Calculated properties

At the DFT-r2SCAN level, manganese arsenide (MnAs) (space group Fm3̄m) shows a volume of the conventional unit cell (8 atoms) of 142.8 Å³ and a volume per atom of 17.85 Å³.

According to DFT-r2SCAN, ZnS (space group Pbam) has a volume of the conventional unit cell of 633.0 Å³ and a number of formula units Z of 16.

According to r2SCAN+D3(BJ), Po₃P₂ (space group R3̄m) has a volume of the conventional unit cell (hexagonal axes) of 411.2 Å³, a number of atoms in the cell of 15 and a volume per atom of 27.41 Å³.

At the DFT-PBE level, Li7MnAs4 (space group P-42m) shows a volume of the conventional unit cell of 228.0 Å³ and a number of atoms in the cell of 12.

At the r2SCAN0 level, ScGaN₂ (space group P2/m) shows a volume of the conventional unit cell of 123.1 Å³ and a number of formula units Z of 3.

According to DFT-r2SCAN, NiPd3Ga2 (space group Ibam) has a volume of the conventional unit cell (Z = 4) of 343.9 Å³.

According to BEEF-vdW, LiBeAs (space group P6₃mc) has a volume of the conventional unit cell of 81.20 Å³ and a number of formula units Z of 2.

According to r2SCAN+U+rVV10, Sr₄CuO₂(O₂)₃ (space group Cc) has a volume of the conventional unit cell of 729.6 Å³ and a number of formula units Z of 4.

According to r2SCAN+U, Ba₄FePu₃O₁₂ (space group P1̄) has a volume of the conventional unit cell of 317.4 Å³ and a number of atoms in the cell of 20.

At the r2SCAN+rVV10 level, scandium antimonide (ScSb) (space group P6₃/mmc) shows a volume of the conventional unit cell (4 atoms) of 102.7 Å³.

According to DFT-PBE, CoCu₂ (space group Fm3̄m) has a volume of the conventional unit cell of 168.4 Å³ and a number of atoms in the cell of 12.

According to rev-vdW-DF2, SnGeSe2 (space group R3m) has a volume of the conventional unit cell (hexagonal axes, 12 atoms) of 311.5 Å³ and a volume per atom of 25.96 Å³.